Task: estimate the r2SCAN+U result for YVO3 [C2/c].
Answer: Curie Weiss temperature 35 K

Q: What does r2SCAN give for orthorhombic KV4O10 [Cmcm]?
A: The Curie Weiss temperature is 118 K.

Q: What does r2SCAN+U give for monoclinic Li2CoO3 [C2/m]?
A: The Curie Weiss temperature is -20 K.

Task: estimate the r2SCAN+U result for trigonal FrMnAtO6 [P312].
Answer: Curie Weiss temperature -32 K

Task: estimate the r2SCAN result for tetragonal Hf4VN4 [I4/m].
Answer: Curie Weiss temperature 558 K

Q: What does r2SCAN give for KV3Sb5 [P6/mmm]?
A: The Curie Weiss temperature is -681 K.

Q: What does r2SCAN+U give for K4Na2Fe(HF2)3F6 [P2]?
A: The Curie Weiss temperature is -1.7 K.

Task: estimate the r2SCAN+U+rVV10 result for monoclinic RbCdTiCl6 [Cc].
Answer: Curie Weiss temperature -0.74 K

Q: What does r2SCAN+U+rVV10 give for trigonal NaPbCrCl6 [P-31c]?
A: The Curie Weiss temperature is 2.4 K.

Q: What does r2SCAN give for orthorhombic Pd2O3 [Cmmm]?
A: The Curie Weiss temperature is 31 K.

Task: estimate the r2SCAN+rVV10 result for monoclinic Cu(IO3)2·2H2O [P21/c].
Answer: Curie Weiss temperature -1.6 K

Q: What does r2SCAN+U give for SrFeF4 [C2/c]?
A: The Curie Weiss temperature is -0.75 K.